DFT results

| Crystal | Space group | Theory | Remark | Result |
|---|---|---|---|---|
| TaCoGe2Si2 | R3m | PW91 | - | unit cell volume (hexagonal axes) 288.9 Å³; number of formula units Z 3 |
| Al1 In1 Sc3 Zn1 | I4/mmm, tetragonal | r2SCAN+D3(BJ)+SOC | - | unit cell volume (Z = 4) 470.8 Å³ |
| ScCa$_{2}$O$_{3}$ | Immm | MACE-MPA-0 (machine-learned potential) | - | volume of the conventional unit cell 162.0 Å³; number of atoms in the cell 12 |
| Hf$_{3}$CaBa$_{2}$O$_{9}$ | P4/mmm | MACE-MPA-0 (machine-learned potential) | - | cell volume V 217.6 Å³; number of atoms in the cell 15 |
| WVO$_{5}$ | P4/n | r2SCAN+U+rVV10 | - | unit-cell volume (14 atoms) 180.2 Å³ |
| MoCrN$_{2}$ | Pmm2 | DFT (LDA) | doubtful | cell volume V (4 atoms) 35.12 Å³ |
| Sb$_{4}$As$_{2}$Te$_{3}$ | P$\bar{3}$m1 | r2SCAN+rVV10 | - | unit cell volume (9 atoms) 264.3 Å³; volume per atom 29.37 Å³ |
| PdNaRb$_{2}$F$_{5}$ | I4mm | DFT-r2SCAN | - | unit cell volume 319.0 Å³; number of atoms in the cell 18 |
| BaRhAs2 | R-3m | N12 | - | unit cell volume (hexagonal axes) 261.6 Å³; number of formula units Z 3 |
| Br1 I1 O1 Rb4 | Cmcm, orthorhombic | r2SCAN+rVV10 | - | cell volume V 1041 Å³; number of atoms in the cell 28; volume per atom 37.18 Å³ |
| HgZnS2 | Cm | PET-MAD-S 1.6+D3(BJ) (machine-learned potential) | - | volume of the unit cell 533.2 Å³; number of formula units Z 6 |
| Os2CoGe | F-43m | DFT-r2SCAN | doubtful | volume of the unit cell 220.5 Å³; number of formula units Z 4; volume per atom 13.78 Å³ |